Computed values

According to r²SCAN+rVV10, AsScSeTe<sub>2</sub> (R-3m) has a conduction-band effective mass of 0.11 mₑ.

At the r²SCAN+U level, ZnSc2VO6 (P1) shows a magnetic moment of 0.10 μB/atom.

At the DFT (r2SCAN) level, Ba<sub>2</sub>YCu<sub>2</sub>CoO<sub>7</sub> (011) (Pmmm) (outermost layer CuO, subsurface Ba) shows a work function of 3.17 eV.

At the vdW-DF3-opt2 level, the (110) surface of InAlBP3 (Pmn21) (10.5 Å film) shows a calculated E<sub>g</sub> of 0.56 eV.

According to r²SCAN+rVV10, C<sub>5</sub>H<sub>4</sub>ClNO (Fdd2) has an avg. Bader charge (C) of 0.38 e, an avg. Bader charge (H) of 0.23 e, an avg. Bader charge (O) of -1.23 e, an avg. Bader charge (N) of -1.34 e and an avg. Bader charge (Cl) of -0.23 e.

According to DFT (r2SCAN), MgPd<sub>2</sub>Cu (Fm-3m) has a DOS at E<sub>F</sub> of 0.17 per eV per atom.

At the DFT (r2SCAN) level, Ba<sub>3</sub>Cu<sub>2</sub>Al<sub>9</sub> (Immm) shows a perceptual lightness L* of 81, a CIE a* of -1, a b* of -2 and a C*<sub>ab</sub> of 2.

According to r²SCAN+rVV10, C<sub>8</sub>H<sub>4</sub>F<sub>3</sub>NO<sub>3</sub> (Pnma) has a d<sub>NN</sub>(C–H) of 1.08 angstrom, a d<sub>NN</sub>(C–O) of 1.21 angstrom, a d<sub>NN</sub>(O–N) of 1.22 angstrom, a d<sub>NN</sub>(C–F) of 1.32 angstrom and a d<sub>NN</sub>(C–C) of 1.38 angstrom.

At the r²SCAN+rVV10 level, TlCdBr<sub>2</sub>F (P2<sub>1</sub>/m) shows an electron effective mass along b of 0.37 mₑ, an electron effective mass along the c axis of 0.41 mₑ and an electron effective mass perpendicular to the bc plane of 6.2 mₑ.

At the evGW0@r²SCAN level, BaSrLaBiO<sub>6</sub> (Cm) (same cell size and shape as BaSrLaTaO<sub>6</sub>) shows a threshold energy for strong absorption (10 per micrometer) of 5.190 eV, a R at 589 nm of 10.79 %, an index of refraction n for 589 nm light of 1.978, a 589 nm extinction coefficient of 0.000, an index of refraction n for 193 nm light of 1.798 and a 193 nm extinction coefficient of 0.354.

At the DFT (r2SCAN) level, TiPdAl<sub>5</sub> (P4/mmm) shows a main component V<sub>zz</sub> of the EFG tensor at Ti of -1.24 ×10²¹ V/m², an electric field gradient asymmetry η at the titanium nucleus of 0.00, an abs(C<sub>Q</sub>) for Ti of 7.39 MHz, a highest Ti NQR frequency of 1.58 MHz, a main component V<sub>zz</sub> of the EFG tensor at Pd of 2.36 ×10²¹ V/m² and an electric field gradient asymmetry η at the palladium nucleus of 0.00.

According to hybrid DFT (HSE06), cesium hexachlorogermanate (Fm-3m) has a calculated E<sub>g</sub> of 3.46 eV.

At the DFT (LDA) level, cerium disulfide (Fm-3m) shows a threshold energy for strong absorption (10 per micrometer) of 1.004 eV, a R at 589 nm of 35.43 %, an index of refraction n for 589 nm light of 2.965, a 589 nm extinction coefficient of 1.627, an index of refraction n for 193 nm light of 2.580 and a 193 nm extinction coefficient of 2.504.

According to DFT (r2SCAN), C4H12Cl2CoN20 (P4nc) (at 4 GPa) has a ΔV/V of -12.00 %.

According to rev-vdW-DF2, rocksalt rubidium iodide has a ΔH<sub>f</sub> of -1.53 eV/atom. Experiment gives it a formation enthalpy of -334 kJ/mol (cubic, 298 K).

According to r²SCAN+U, perovskite YbNiO<sub>3</sub> (P2<sub>1</sub>/c) has a single-crystal elastic constant C44 of 108 GPa, a single-crystal elastic constant C55 of 67.1 GPa, a single-crystal elastic constant C66 of 98.8 GPa, a single-crystal elastic constant C15 of 0.3 GPa, a single-crystal elastic constant C25 of -5.5 GPa and a single-crystal elastic constant C35 of 5.2 GPa.